r2SCAN+rVV10 predicts that C20H14MnO10 in P-1 has a me* at 14° from [10−1] of 2.9 m_0, a me* at 8° from [110] of 12 m_0 and a me* at 14° from [1−11] of 46 m_0.
r2SCAN+rVV10 gives orthorhombic SrSn2Se4 in #23 an effective electron mass in the a direction of 0.19 m_0, an electron effective mass along [010] of 0.37 m_0 and a me* along c of 1.5 m_0.
r2SCAN+rVV10 gives triclinic C17H15N3O4S in #2 an effective mass mn* for electrons 3° away from the a axis of 4.3 m_0 and an effective mass of electrons at an angle of 19° to the crystallographic b axis of 13 m_0.
r2SCAN predicts that CaTaBO5 in C2/c has a me* at 6° from c of 0.58 m_0, an electron effective mass along [010] of 2.9 m_0 and an effective mass of conduction electrons along a direction inclined 6° to the reciprocal lattice vector a* of 4.9 m_0.
r2SCAN+rVV10 gives monoclinic CeYBr6 in #12 an electron effective mass along [101] of 5.0 m_0 and an electron effective mass along [10−1] of 40 m_0.
r2SCAN+rVV10 predicts that triclinic C14H12Br4 in #2 has a me* at 7° from [101] of 0.76 m_0, an effective mass of conduction electrons along a direction inclined 22° to the reciprocal lattice vector a* of 1.1 m_0 and an effective mass of electrons at an angle of 18° to the crystallographic b axis of 2.3 m_0.
r2SCAN+U gives CsAcMo2O7 in P4/mmm an in-plane electron effective mass m*ab of 1.8 m_0 and a me* along c of 11 m_0.
r2SCAN+rVV10 gives tetragonal CdZnTe2 in #122 an in-plane electron effective mass m*ab of 0.11 m_0 and a me* along c of 0.11 m_0.
r2SCAN+rVV10 gives CuP4S3Br in P-1 an effective mass of electrons at an angle of 16° to the crystallographic b axis of 2.2 m_0, an effective mass of conduction electrons along a direction inclined 13° to the reciprocal lattice vector a* of 3.7 m_0 and an effective mass of electrons at an angle of 14° to the normal of the ab plane of 6.7 m_0.
r2SCAN+rVV10 gives C16H24Cl4CuN2 in C2 an electron effective mass along [010] of 12 m_0.
r2SCAN+rVV10 predicts that triclinic C15H10BF2N3O2 in #2 has a me* at 19° from [110] of 2.1 m_0, a me* at 17° from [1−11] of 6.2 m_0 and a me* at 10° from [10−1] of 16 m_0.
r2SCAN+U gives tetragonal NiScTeO6 in #102 an in-plane electron effective mass m*ab of 24 m_0 and a me* along c of 36 m_0.
r2SCAN+rVV10 gives PbAtBr2 in C2/m an effective mass of electrons at an angle of 11° to the normal of the ab plane of 1.1 m_0, an electron effective mass along [010] of 8.7 m_0 and an effective mass mn* for electrons 11° away from the a axis of 9.1 m_0.
r2SCAN+rVV10 predicts that In2HfF6 in P-3m1 has an in-plane electron effective mass m*ab of 0.48 m_0 and a me* along c of 0.91 m_0.
r2SCAN predicts that tetragonal magnesium metaniobate (MgNb2O6) in #136 has an in-plane electron effective mass m*ab of 3.3 m_0 and a me* along c of 1.0 m_0.
r2SCAN+U predicts that II-NaFeP2O7 has a me* at 3° from [101] of 29 m_0.